{"compound": "cubic Th3P4(110)/chalcopyrite CuAlTe2(110) stack", "method": "r²SCAN+rVV10", "interface separation energy [J/m^2]": 1.12, "shortest interatomic distance across the interface [Å]": 2.30, "interface dipole (ID) [eV]": -0.510}
{"compound": "trigonal GaAsO4(0001)/hexagonal WSe2(0001) stack", "method": "r²SCAN+rVV10", "interface separation energy [J/m^2]": 0.316, "shortest interatomic distance across the interface [Å]": 2.84, "interface dipole (ID) [eV]": 0.679}
{"compound": "Pd(001) on BeAl2O4(101) (olivine structure)", "method": "r²SCAN+rVV10", "remark": "this method failed a lab check: a work of adhesion's change between two substrates", "work of interfacial separation per unit area [J/m^2]": 1.49, "metal–substrate work of adhesion W_a (not exceeding 2σ_metal) [J/m^2]": 1.49, "Young–Dupré contact angle [degrees]": 107}
{"compound": "D022 NbGa3(001)/cubic SrHg(110) stack", "method": "r²SCAN+rVV10", "interface separation energy [J/m^2]": 1.80, "shortest interatomic distance across the interface [Å]": 2.71, "contact potential difference V_CPD [eV]": 1.76}